fcc Ca (Fm-3m) | r²SCAN | cell volume 172.9 Å³ | number of atoms in the cell 4
tetragonal Li5OBr3 (P4/mmm, No. 123) | r²SCAN | cell volume V (Z = 1) 151.6 Å³